{"compound": "Li4CeY3S8", "space_group": "R-3m", "method": "r²SCAN", "electron eff. mass (ab plane) [mₑ]": 0.56, "effective electron mass in the c direction [mₑ]": 0.66}
{"compound": "trigonal PbPtCrO6", "space_group": "P-31c", "method": "r²SCAN", "electron eff. mass (ab plane) [mₑ]": 8.3, "effective electron mass in the c direction [mₑ]": 3.1}
{"compound": "triclinic Mn(C3H6O)2(SCN)2", "space_group": "P-1", "method": "r²SCAN+rVV10", "electron effective mass at 2° from the b axis [mₑ]": 1.9, "electron effective mass along an axis tilted 12 degrees from [10−1] [mₑ]": 49}
{"compound": "triclinic SrAsS3", "space_group": "P1", "method": "r²SCAN+rVV10", "electron effective mass along an axis tilted 3 degrees from [011] [mₑ]": 0.59, "electron effective mass along an axis tilted 17 degrees from [1−11] [mₑ]": 1.4, "m_e* (24° from [100]) [mₑ]": 3.0}
{"compound": "orthorhombic Pr3TaO7", "space_group": "Cmcm", "method": "r²SCAN", "effective electron mass in the c direction [mₑ]": 0.97, "electron mass parallel to the a-axis [mₑ]": 16, "effective electron mass in the b direction [mₑ]": 40}
{"compound": "C8H20AuF6N4P", "space_group": "C2/m", "method": "r²SCAN+rVV10", "effective electron mass in the b direction [mₑ]": 1.5, "electron mass parallel to the a-axis [mₑ]": 1.8}
{"compound": "orthorhombic GeSbS", "space_group": "Pnna", "method": "r²SCAN+rVV10", "effective electron mass in the b direction [mₑ]": 0.39, "effective electron mass in the c direction [mₑ]": 0.42, "electron mass parallel to the a-axis [mₑ]": 0.55}
{"compound": "Sn3O2F2", "space_group": "Pnma", "method": "r²SCAN+rVV10", "effective electron mass in the b direction [mₑ]": 0.99, "effective electron mass in the c direction [mₑ]": 1.3, "electron mass parallel to the a-axis [mₑ]": 2.0}
{"compound": "rhombohedral BiMg2AlO6", "space_group": "R3", "method": "r²SCAN", "electron eff. mass (ab plane) [mₑ]": 0.50, "effective electron mass in the c direction [mₑ]": 0.44}
{"compound": "orthorhombic KPb2AcCl8", "space_group": "Pmmm", "method": "r²SCAN+rVV10", "effective electron mass in the c direction [mₑ]": 0.38, "electron mass parallel to the a-axis [mₑ]": 0.39, "effective electron mass in the b direction [mₑ]": 0.97}
{"compound": "tetragonal Ba2UPuO6", "space_group": "I4/m", "method": "r²SCAN+U", "electron eff. mass (ab plane) [mₑ]": 1.8, "effective electron mass in the c direction [mₑ]": 2.2}
{"compound": "triclinic Cs2UI4Br2", "space_group": "P-1", "method": "r²SCAN+U", "electron mass parallel to the a-axis [mₑ]": 19}